Computed values

La3NiSn3Ge2 (P-62m) was studied in r²SCAN, where its 4p orbital population per Ge atom (occupied states) equals 2.7 and its barycentre of the filled part of the Ge 4p band referenced to the Fermi energy equals -2.37 eV.
Within r²SCAN, La6Pd2PtN (P2_1/c) is found to have a 5d orbital population per Pt atom (occupied states) of 8.9, a barycentre of the filled part of the Pt 5d band referenced to the Fermi energy of -3.88 eV, a 2p orbital population per N atom (occupied states) of 3.9 and a barycentre of the filled part of the N 2p band referenced to the Fermi energy of -3.02 eV.
TiNi15Ge4 (P4/mmm) was studied in r²SCAN, where its 3d orbital population per Ti atom (occupied states) equals 2.9, its barycentre of the filled part of the Ti 3d band referenced to the Fermi energy equals -2.78 eV, its 3d orbital population per Ni atom (occupied states) equals 8.9, its barycentre of the filled part of the Ni 3d band referenced to the Fermi energy equals -2.01 eV, its 4s orbital population per Ge atom (occupied states) equals 1.5 and its barycentre of the filled part of the Ge 4s band referenced to the Fermi energy equals -9.82 eV.
NiSbF5 (P-1) was studied in r2SCAN+U, where its 2p orbital population per F atom (occupied states) equals 5.6 and its occupied F 2p band centre relative to the VBM equals -3.45 eV.
La2Ru2Ga (Cmce) was studied in r²SCAN, where its 4s orbital population per Ga atom (occupied states) equals 1.1, its barycentre of the filled part of the Ga 4s band referenced to the Fermi energy equals -6.89 eV, its 4p orbital population per Ga atom (occupied states) equals 2.0 and its barycentre of the filled part of the Ga 4p band referenced to the Fermi energy equals -2.60 eV.
Within r²SCAN, Hf3Pt12Ga (P4/mmm) is found to have a 5d orbital population per Hf atom (occupied states) of 2.9, a barycentre of the filled part of the Hf 5d band referenced to the Fermi energy of -4.05 eV, a 5d orbital population per Pt atom (occupied states) of 9.0, a barycentre of the filled part of the Pt 5d band referenced to the Fermi energy of -3.71 eV, a 4s orbital population per Ga atom (occupied states) of 1.3 and a barycentre of the filled part of the Ga 4s band referenced to the Fermi energy of -6.91 eV.
Cu5O2(SeO3)2Cl2 (P2_1/c) was studied in r2SCAN+U, where its 2p orbital population per O atom (occupied states) equals 5.0 and its occupied O 2p band centre relative to the VBM equals -3.47 eV.
Within r²SCAN, TaPd9Zn2 (P4/mmm) is found to have a 5d orbital population per Ta atom (occupied states) of 3.6, a barycentre of the filled part of the Ta 5d band referenced to the Fermi energy of -3.40 eV, a 4d orbital population per Pd atom (occupied states) of 9.3, a barycentre of the filled part of the Pd 4d band referenced to the Fermi energy of -2.81 eV, a 3d orbital population per Zn atom (occupied states) of 10 and a barycentre of the filled part of the Zn 3d band referenced to the Fermi energy of -6.86 eV.